Sc5AuAl4 (space group P4/mmm) was studied in DFT (r2SCAN), where its intraband plasma frequency equals 3.02 eV, its √⟨v_F²⟩ equals 3.74 ×10⁵ m/s, its ρλ equals 21.9 ×10⁻¹⁶ Ω m², its smallest principal plasma frequency equals 1.67 eV, its ħω_p (max) equals 3.51 eV and its ρ × λ (best axis) equals 16.2 ×10⁻¹⁶ Ω m².
Zr2Cu2Si2AsP (space group P4mm) was studied in DFT (r2SCAN), where its intraband plasma frequency equals 3.30 eV, its √⟨v_F²⟩ equals 6.80 ×10⁵ m/s, its ρλ equals 32.0 ×10⁻¹⁶ Ω m², its smallest principal plasma frequency equals 2.14 eV, its ħω_p (max) equals 3.75 eV and its ρ × λ (best axis) equals 25.9 ×10⁻¹⁶ Ω m².